1T-hafnium disulfide, uniaxial strain ε = +2% along [1-100] / r2SCAN+rVV10 / average volume per atom: 22.5 Å³ per atom
Ba2Ag3Sb5 (C2/c) / r2SCAN+rVV10 / calculated electronic band gap: 0.00 eV
Rb4PaNp3S8 (R-3m) / r2SCAN+rVV10 / μ_0M_s: 0.36 T / spin polarization at the Fermi level: 100 %
AuTe2Cl (Cmcm), holes / r2SCAN + SOC (remark: The undoped crystal's own electrons and holes change the coefficient by 10 μV/K or more up to 10²⁰ per cm³ at 300 K, up to 10²⁰ at 600 K and up to 10²⁰ at 900 K, and the second set's often at heavier doping and lower temperature too. Those values, of which some even have their sign reversed, hang on the overlap, and on giving electrons and holes the same relaxation time. r2SCAN can close a real gap. HSE06 gives these bands no gap) / thermoelectric power at 600 K and a carrier density of 1e+19 cm⁻³: -2 μV K⁻¹ / thermoelectric power at 600 K and a carrier density of 1e+20 cm⁻³: 13 μV K⁻¹ / thermoelectric power at 600 K and a carrier density of 1e+21 cm⁻³: 31 μV K⁻¹
Tl (0001)/CaCO3 (10−14) interface / r2SCAN+rVV10 with HSE06 band edges / barrier height ΦBn: 3.14 eV
BaZn(CO3)F2 (P63/m) / DFT-r2SCAN / one-dimensional rms displacement of Ba atoms at 298 K: 0.095 angstrom / one-dimensional rms displacement of Zn atoms at 298 K: 0.090 angstrom / one-dimensional rms displacement of C atoms at 298 K: 0.084 angstrom / one-dimensional rms displacement of O atoms at 298 K: 0.101 angstrom / one-dimensional rms displacement of F atoms at 298 K: 0.120 angstrom
Rh2NiAl (P4/mmm) / DFT-r2SCAN / electric field gradient Vzz at Al: 0.23 ×10²¹ V/m² / asymmetry parameter η of the Al EFG tensor: 0.00 / size of the Al NMR quadrupolar coupling CQ: 0.822 MHz / highest Al NQR frequency: 0.247 MHz
Th5Ag2Bi (I4/mcm) / DFT-r2SCAN / calculated density: 11.19 g/cc / E_hull (compound itself excluded from the hull): 114 meV per atom / cohesion energy: 4.86 eV per atom / DOS at the Fermi level: 1.24 per eV per atom
Sr2Hf7O16 (R-3), conduction-band electrons / HSE06 + SOC / maximum power factor per unit relaxation time (PF/τ) at room temperature: 12 ×10¹⁰ W/(m K² s) / maximum power factor per unit relaxation time (PF/τ) at 600 K: 17 ×10¹⁰ W/(m K² s) / maximum power factor per unit relaxation time (PF/τ) at 900 K: 20 ×10¹⁰ W/(m K² s)
Mg8Zn2In (Immm) / DFT-r2SCAN / plasma frequency: 5.86 eV / Fermi-surface rms average of vF: 9.42 ×10⁵ m/s / resistivity–mean free path product (ρλ): 14.1 ×10⁻¹⁶ Ω m² / plasma frequency along the direction where it is lowest: 5.63 eV / maximum plasma frequency: 6.19 eV / resistivity × MFP along the best axis: 12.9 ×10⁻¹⁶ Ω m²
BaSr4Te5 (I4/mmm) / r2SCAN+rVV10 / percent change in lattice parameter a per 1% change in volume: 0.33 / percent c-axis strain at 1% volumetric strain: 0.33
Y3Mg3IrCuZn (P-6) / DFT-r2SCAN / stiffness matrix element C11: 90.5 GPa / stiffness matrix element C12: 42.0 GPa / stiffness matrix element C13: 60.3 GPa / stiffness matrix element C33: 89.1 GPa / stiffness matrix element C44: 40.1 GPa
AgZnAsS3 (Cc) / DFT-r2SCAN / electric field gradient Vzz at Ag: 6.73 ×10²¹ V/m² / asymmetry parameter η of the Ag EFG tensor: 0.84 / electric field gradient Vzz at Zn: -2.19 ×10²¹ V/m² / asymmetry parameter η of the Zn EFG tensor: 0.83 / size of the Zn NMR quadrupolar coupling CQ: 6.47 MHz / highest Zn NQR frequency: 1.76 MHz
U4Os7Si6 (Im-3m) / DFT-r2SCAN / ΔHf: -0.21 eV per atom
Al0.625In0.375As/Al0.375In0.625As heterojunction grown on InAs0.4375P0.5625(110) / HSE06 + SOC / conduction band offset ΔEc (positive if lower in Al0.625In0.375As): -0.219 eV / valence band offset ΔEv (positive if lower in Al0.375In0.625As): -0.029 eV / calculated bandgap of Al0.625In0.375As: 1.276 eV / calculated bandgap of Al0.375In0.625As: 1.028 eV
BaBi5 (Immm) / r2SCAN+rVV10 (remark: metallic, and in good metals electrons carry most of the heat) / ratio of bulk modulus to shear modulus: 3.93 / vl: 2.32 km/s / transverse elastic wave velocity vt: 1.01 km/s / vm: 1.14 km/s / characteristic Debye temperature Θ: 105 K / κ_min: 0.23 W/m·K
wurtzite GaN (P63mc), Ca on Ga's site next to interstitial Li / DFT-HSE06 / ε(+/0) − Ev: 0.28 eV / Ec − ε(+/0): 2.92 eV
Na3Mn2CrTe6 (C2/m) / DFT-HSE06 / calculated electronic band gap: 0.00 eV
Au2(Se6)(AsF6)2 (P-1) / r2SCAN+rVV10 shifted to the HSE06 gap / long-wavelength refractive index: 2.18 / high-frequency relative permittivity: 4.76 / 589 nm refractive index: 2.41 / optical anisotropy Δn in the long-wavelength limit: 0.342 / birefringence (λ = 589 nm): 0.587 / direct absorption onset at α = 1 μm⁻¹: 2.28 eV
InAlAs2 (R3m), interstitial Al / r2SCAN+rVV10 with HSE06 band edges (remark: further charges may be stable) / full width at half maximum of the emission band at room temperature for hole capture at charge +2: 0.22 eV
Be3ZnSeTe3 (Pm), -1% biaxial strain in the (100) plane / GFN1-xTB (tight binding) / lowest optical-branch frequency at the BZ center (negative for an imaginary mode): 62.33 cm⁻¹
In4Sn3O12 (P1), Mg replacing In, 1a site at (0.53, 0.29, 0.18) / DFT-HSE06 / ε(0/-) − Ev: 0.92 eV / Ec − ε(0/-): 1.82 eV
Ge (germanium), C–vacancy pair / DFT-HSE06 / E_bind (> 0 is attractive) for (C_Ge–V_Ge)^0 formed from C_Ge^0 + V_Ge^0: 0.16 eV / E_bind (> 0 is attractive) for (C_Ge–V_Ge)^- formed from C_Ge^0 + V_Ge^-: 0.14 eV / E_bind (> 0 is attractive) for (C_Ge–V_Ge)^2- formed from C_Ge^0 + V_Ge^2-: 0.07 eV / E_bind (> 0 is attractive) for (C_Ge–V_Ge)^3- formed from C_Ge^0 + V_Ge^3-: 0.04 eV
C6H4BrAsO2 (P1), at 2 GPa / rVV10 / calculated electronic band gap: 1.84 eV